[r2SCAN] Mg2TaN3 in C2/m, (10-1) surface, ending in Mg2TaN3 over Mg2TaN3, from the bulk band edges: valence band maximum below the vacuum level = 4.51 eV
[r2SCAN] BeAs2 in I4122: modulus of rigidity (G) = 45 GPa, E = 109 GPa
[r2SCAN] CeNiP2 in I-4m2: resistivity–mean free path product along the worst axis = 32.5 ×10⁻¹⁶ Ω m²
[HSE06] Cd2Zn4S2TeSe3 in Cm, +1% uniaxial strain along [001]: computed lowest direct bandgap = 1.717 eV, total energy per atom referenced to zero strain = 0.442 meV atom⁻¹, uniaxial stress σ (positive in tension) = 0.673 GPa